6H-SiC (P63mc, hexagonal) was studied in G0W0+BSE, where its n at 589 nm including e–h interaction equals 2.606. Measurements on it find a refractive index of 2.6 (6H, visible range). ZnSiO3 ilmenite (biaxially strained by +1% in the (10-10) plane) was studied in HSE06+BSE, where its n at 589 nm including e–h interaction equals 1.937. In experiments on unstrained ZnSiO3 (amorphous), the refractive index is 1.65 (at 589 nm).